We ran SG4 on Cd$_4$PbS$_4$Se (R3m) and found that its unit-cell volume (hexagonal axes, Z = 3) is 816.3 Å³ and its volume per atom is 27.21 Å³. When Ni3Sn-type Mn$_3$Sn is calculated with DFT (r2SCAN), the unit cell volume (8 atoms) is 132.0 Å³. When the Ce-Zr-Ni compound CeZrNi$_4$ (F-43m) is calculated with PET-OMat-S (machine-learned potential), the conventional cell volume (24 atoms) is 355.3 Å³. We ran DFT (r2SCAN) on the Yb-Al-Sn compound Yb$_2$Al$_3$Sn$_3$ (Pmmm) and found that its cell volume V is 175.4 Å³ and its number of formula units Z is 1. When InSn$_3$Sb (indium tin antimonide) (Cm) is calculated with r²SCAN+rVV10, the unit cell volume (20 atoms) is 542.2 Å³ and the volume per atom is 27.11 Å³. We ran DFT (r2SCAN) on Y$_4$GaAlO (yttrium gallium aluminum oxide) (Cmcm) and found that its volume of the conventional unit cell (28 atoms) is 661.1 Å³ and its volume per atom is 23.61 Å³. When ZrTiCuAs (zirconium titanium copper arsenide) (P4/nmm) is calculated with DFT (r2SCAN), the volume of the unit cell is 136.0 Å³ and the number of formula units Z is 2. When fluorite TiO2 (Fm-3m) is calculated with DFT-PBEsol, the unit-cell volume is 109.4 Å³ and the number of formula units Z is 4. When BaSr3Pd2Ag6Ga8 (Fmm2) is calculated with hybrid DFT (HSE06), the cell volume V is 1784 Å³, the number of atoms in the cell is 80 and the volume per atom is 22.29 Å³. We ran MACE-MPA-0 (machine-learned potential) on Rb$_4$Na$_2$BiAs (rubidium sodium bismuth arsenide) (C2/m) and found that its volume of the unit cell (32 atoms) is 1344 Å³. We ran DFT (r2SCAN) on Fe$_3$Co$_2$NiSi$_2$ (iron cobalt nickel silicide) (Amm2) and found that its unit-cell volume (Z = 2) is 178.6 Å³. We ran DFT (r2SCAN) on the Mn-Co-Ru compound Mn$_6$CoRu (C2/m) and found that its volume of the conventional unit cell (16 atoms) is 213.8 Å³ and its volume per atom is 13.36 Å³. We ran DFT (r2SCAN) on Ba$_4$TaNbO$_9$ (barium tantalum niobium oxide) (P3c1) and found that its unit cell volume (30 atoms) is 518.0 Å³. When the Y-Zn-Ga compound YZn$_2$Ga (P6$_3$/mmc) is calculated with PET-OMat-S (machine-learned potential), the volume of the unit cell is 152.4 Å³ and the number of formula units Z is 2. When Cu3Au-type HfIr$_3$ is calculated with TM, the unit cell volume is 60.43 Å³ and the number of atoms in the cell is 4. When antifluorite dirubidium sulfide (Fm-3m) is calculated with rSCAN, the cell volume V is 468.0 Å³ and the number of atoms in the cell is 12. We ran PET-OMat-S (machine-learned potential) on the Co-Cu compound CoCu (R-3m) and found that its conventional cell volume (hexagonal axes, 12 atoms) is 135.8 Å³. When Y2MnIr4Ga3 (P-4m2) is calculated with DFT (r2SCAN), the conventional cell volume (Z = 1) is 179.3 Å³. When dirubidium trimolybdate (C2/c) is calculated with r²SCANh, the unit cell volume is 1054 Å³, the number of atoms in the cell is 60 and the volume per atom is 17.57 Å³. We ran DFT (r2SCAN) on Ca$_2$CuGe$_2$As (P3m1) and found that its unit-cell volume is 129.4 Å³ and its number of atoms in the cell is 6. When Ti$_5$Se$_4$ (titanium selenide) (I4/m) is calculated with DFT-PBEsol, the unit-cell volume (18 atoms) is 315.4 Å³. When Pb3Si5C6Ge2 (P3m1) is calculated with r²SCAN+rVV10, the volume of the unit cell is 255.1 Å³, the number of atoms in the cell is 16 and the volume per atom is 15.95 Å³. When ScInCl$_6$ (scandium indium chloride) (C2) is calculated with r²SCAN+rVV10, the unit cell volume (16 atoms) is 417.4 Å³ and the volume per atom is 26.09 Å³. When Sr$_6$CdHf(BO$_3$)$_6$ (R-3) is calculated with r²SCANh, the cell volume V (hexagonal axes) is 1202 Å³ and the number of formula units Z is 3. When cubic SrZrO3 (Pm-3m) is calculated with r²SCAN+rVV10, the unit cell volume is 70.85 Å³ and the number of atoms in the cell is 5. We ran r²SCAN+rVV10 on gallium monoselenide (C2/m) and found that its unit cell volume (8 atoms) is 199.3 Å³. When GaGeSbTe$_4$ (I-4m2) is calculated with SevenNet-0 (machine-learned potential), the volume of the unit cell (Z = 2) is 428.6 Å³. When the Zr-In-Sn compound ZrInSn$_2$ (P4/mmm) is calculated with optB88-vdW, the unit cell volume (4 atoms) is 95.90 Å³. When Na2In2SeS3 (Cm) is calculated with DFT-PBEsol, the unit-cell volume (16 atoms) is 343.7 Å³. When NaCoPdF$_6$ (sodium cobalt palladium fluoride) (R3) is calculated with r²SCAN+U, the unit-cell volume (hexagonal axes) is 346.1 Å³, the number of formula units Z is 3 and the volume per atom is 12.82 Å³. We ran DFT (r2SCAN) on SrZn$_4$Ge$_2$ (strontium zinc germanide) (Cmmm) and found that its volume of the conventional unit cell (Z = 2) is 260.5 Å³. We ran SevenNet-l3i5+D3(BJ) (machine-learned potential) on HfSn$_3$O$_8$ (hafnium tin oxide) (P-4m2) and found that its cell volume V (12 atoms) is 167.9 Å³.